Calculated properties

GeO (P212121) by r2SCAN meta-GGA -> maximum squared thickness-shear coupling factor 4.8 %, largest effective e_31 of a substrate-clamped film 0.53 C m⁻², (e_31,f²/ε)_max 2.3 GPa
Sr3AlSbO7 (I4mm) by r2SCAN meta-GGA -> maximum squared thickness-shear coupling factor 10.5 %, largest effective e_31 of a substrate-clamped film 1.12 C m⁻², (e_31,f²/ε)_max 8.2 GPa